Computed values

Compound	Space group	Theory	Remark	B/G	Longitudinal sound velocity [km/s]	Transverse sound velocity [km/s]	Debye sound velocity vD [km/s]	Debye temp. [K]	Minimum lattice thermal conductivity κ_min [W m⁻¹ K⁻¹]
Y3Bi2Sb	P-3m1	r2SCAN+rVV10	metallic, and in good metals electrons carry most of the heat	1.63	3.94	2.29	2.54	242	0.48
Pd2SnS3	P-3m1	DFT (r2SCAN)	metallic, and in good metals electrons carry most of the heat	2.55	3.70	1.88	2.10	233	0.57
cubic double perovskite Sr2CdWO6	-	DFT (r2SCAN)	-	2.83	5.53	2.71	3.04	377	1.1
LaRhGeN	P4/nmm	DFT (r2SCAN)	metallic, and in good metals electrons carry most of the heat	2.29	5.36	2.82	3.15	363	0.91
V2MoMn3B4	Amm2	DFT (r2SCAN)	metallic, and in good metals electrons carry most of the heat	1.21	8.34	5.23	5.76	804	2.3
Zr4Cu3P8	P-4m2	DFT (r2SCAN)	metallic, and in good metals electrons carry most of the heat	1.84	6.45	3.62	4.03	479	1.2
Ba2ZnF6	I4/mmm	DFT (r2SCAN)	-	2.21	4.41	2.34	2.62	315	0.83
ZnCoP2O7	P21/c	r2SCAN+U	-	2.34	7.06	3.68	4.12	551	1.6
Cs4In2S5	P-1	r2SCAN+rVV10	-	2.59	2.76	1.39	1.56	143	0.29
BaSr2Zn6Al3	P4/mmm	DFT (r2SCAN)	metallic, and in good metals electrons carry most of the heat	1.41	4.27	2.58	2.85	298	0.65
Sr2Ca4Sb3F2	I4/mmm	r2SCAN+rVV10	metallic, and in good metals electrons carry most of the heat	1.60	4.55	2.66	2.95	293	0.61
MgNi2O4	Cm	r2SCAN+U	-	2.71	7.38	3.67	4.12	570	1.8
CaCo(CO3)2	R-3	r2SCAN+U	-	2.49	6.89	3.52	3.95	533	1.6
C15H24CrN3	R3	r2SCAN+rVV10	-	2.03	3.82	2.08	2.32	338	1.1
Zr3RhIr2Ga3	P-62m	DFT (r2SCAN)	metallic, and in good metals electrons carry most of the heat	2.82	4.92	2.41	2.71	313	0.82
CaAl2Te4	Cccm	r2SCAN+rVV10	-	1.87	3.41	1.91	2.12	200	0.40
ZnPtTaO6	P42nm	DFT (r2SCAN)	-	2.87	5.80	2.83	3.18	423	1.3
PdSb2O6	P-31m	DFT (r2SCAN)	-	2.16	5.82	3.11	3.48	448	1.3
LaScGa6	P4/mmm	DFT (r2SCAN)	metallic, and in good metals electrons carry most of the heat	1.81	4.38	2.47	2.75	304	0.72
MnSiO3	Pbcn	r2SCAN+U	-	1.99	6.47	3.55	3.96	520	1.5
LaBiO4	P21/c	DFT (r2SCAN)	-	2.29	5.10	2.68	2.99	362	0.96
BaPt2Zn3	Cmcm	DFT (r2SCAN)	metallic, and in good metals electrons carry most of the heat	2.80	3.64	1.79	2.01	221	0.55
Sr2FeCrAsO3	P4/nmm	DFT (r2SCAN)	-	1.52	5.74	3.40	3.76	452	1.1
AgTiO(AsO4)	C2/c	DFT (r2SCAN)	-	2.48	5.67	2.90	3.25	419	1.2
GaAlCr2O6	R3	r2SCAN+U	-	1.90	8.81	4.89	5.45	768	2.3
Ag5Cl5F2	C2/m	DFT (r2SCAN)	metallic, and in good metals electrons carry most of the heat	3.59	2.91	1.31	1.48	161	0.41